GGA-PBEsol predicts that tetragonal MgLaCuGa2 in I-4m2, tetragonal has a conventional cell volume (10 atoms) of 198.7 Å³ and a volume per atom of 19.87 Å³.

r2SCAN+U predicts that Cu5V2O10 in P21/c has a conventional cell volume of 788.8 Å³ and a number of formula units Z of 4.

r²SCAN predicts that rhombohedral MgHgS2 in R3m, rhombohedral has a volume of the conventional unit cell (hexagonal axes) of 291.5 Å³, a number of atoms in the cell of 12 and a volume per atom of 24.29 Å³.

GGA-PBEsol gives InGaBi2 in R3m a conventional cell volume (hexagonal axes) of 417.4 Å³ and a number of formula units Z of 3.

HSE gives rhombohedral Hg7S5Te2 in R3m, rhombohedral a unit cell volume (hexagonal axes, 42 atoms) of 1197 Å³.

PET-OMat-S (machine-learned potential) gives rhombohedral HgIn4Sb4Te in R3m, rhombohedral a conventional cell volume (hexagonal axes) of 1100 Å³, a number of formula units Z of 3 and a volume per atom of 36.68 Å³.

PET-OMat-S (machine-learned potential) predicts that tetragonal MgLaZn2Cd in I-4m2, tetragonal has a unit-cell volume (Z = 2) of 227.6 Å³ and a volume per atom of 22.76 Å³.

r²SCAN gives Ca6SnSiNF in F-43m a conventional cell volume (40 atoms) of 900.2 Å³.

r2SCAN+rVV10 gives rhombohedral Ag2PbHgCl6 in R3, rhombohedral a unit cell volume (hexagonal axes, Z = 3) of 771.0 Å³.

GGA-PBE predicts that ZrTiNbN3 in Imm2 has a cell volume (12 atoms) of 130.5 Å³.

r²SCAN predicts that orthorhombic Sr7Ru3O13 in Pbam, orthorhombic has a unit cell volume (46 atoms) of 648.6 Å³.

r2SCAN+rVV10 gives tetragonal TaF5 in I4/m, tetragonal a cell volume (Z = 2) of 158.2 Å³.

LDA predicts that trigonal TiO2 in P3_221, trigonal has a volume of the unit cell of 173.1 Å³, a number of atoms in the cell of 9 and a volume per atom of 19.23 Å³.

PET-OMAD-S (machine-learned potential) gives cubic Ba2NaIn in Fm-3m, cubic a cell volume of 635.6 Å³ and a number of formula units Z of 4.

GFN1-xTB (tight binding) predicts that monoclinic SnGeSi14 in Cm, monoclinic has a volume of the conventional unit cell (32 atoms) of 724.5 Å³.

AM05 gives Al2Se3 in Cc a unit-cell volume of 504.7 Å³, a number of formula units Z of 4 and a volume per atom of 25.24 Å³.

HSE gives K2CaPbBr6 in Fm-3m a unit cell volume (Z = 4) of 1580 Å³.

MS-B86bl predicts that tetragonal Cu3Ni in P4/mmm, tetragonal has a unit cell volume of 44.67 Å³, a number of formula units Z of 1 and a volume per atom of 11.17 Å³.

GGA-PBEsol gives Ca2Pd2Zn in C2/m a unit-cell volume (Z = 2) of 207.1 Å³.

GGA-PBEsol gives tetragonal YGa2Ge2 in I4/mmm, tetragonal a unit cell volume (10 atoms) of 199.3 Å³.

MACE-MPA-0 (machine-learned potential) gives Ni7GaAs2 in I4/mmm a unit-cell volume of 255.2 Å³ and a number of atoms in the cell of 20.

optB88-vdW gives Sc2TaNbO8 in P2 a unit cell volume of 141.6 Å³ and a number of atoms in the cell of 12.

r²SCAN predicts that tetragonal Mo2RhCu in P4/mmm, tetragonal has a unit cell volume of 56.38 Å³, a number of formula units Z of 1 and a volume per atom of 14.10 Å³.

OFR2 predicts that rhombohedral Co4GaGe3 in R3, rhombohedral has a unit cell volume (hexagonal axes) of 286.8 Å³ and a number of atoms in the cell of 24.

r²SCAN predicts that orthorhombic Zr2PtNi in Amm2, orthorhombic has a unit cell volume of 143.9 Å³ and a number of atoms in the cell of 8.

LAK gives cubic CoFe2O4 in Fd-3m, cubic (remark: doubtful: the cell isn't fully relaxed) a unit cell volume (56 atoms) of 617.6 Å³.

HSE predicts that monoclinic PdIr2Si2 in C2/m, monoclinic has a unit cell volume (Z = 2) of 142.8 Å³.

Stillinger-Weber (force field) gives monoclinic Hg3ZnSe2Te2 in Cm, monoclinic a volume of the conventional unit cell of 469.5 Å³, a number of formula units Z of 2 and a volume per atom of 29.34 Å³.

r²SCAN predicts that orthorhombic Ba2WPN5 in Pmc2_1, orthorhombic has a unit cell volume of 655.9 Å³ and a number of formula units Z of 4.

WC predicts that AgInS2 in I4/mcm has a volume of the unit cell (Z = 4) of 323.4 Å³ and a volume per atom of 20.21 Å³.

PBEsol+D3(BJ) gives hexagonal CsAgS in P6_3/mmc, hexagonal a conventional cell volume (Z = 2) of 162.5 Å³ and a volume per atom of 27.08 Å³.

r²SCAN predicts that NiAu4Zn5 in P4/mmm has a unit cell volume of 148.1 Å³, a number of atoms in the cell of 10 and a volume per atom of 14.81 Å³.